Simulation summary

DFT (PBEsol) gives Sn2HfTiO6 (P4/mmm) a volume of the conventional unit cell of 128.2 Å³, a number of formula units Z of 1 and a volume per atom of 12.82 Å³.

DFT (PBE) gives TiZrSi₄ (F222) a volume of the conventional unit cell of 372.2 Å³ and a number of formula units Z of 4.

vdW-DF2 predicts that Ta2WMoP4 (P-6m2) has a volume of the conventional unit cell of 130.8 Å³ and a number of formula units Z of 1.

vdW-DF-C09 predicts that HfZrVS6 (P312) has a volume of the conventional unit cell (Z = 1) of 178.2 Å³ and a volume per atom of 19.80 Å³.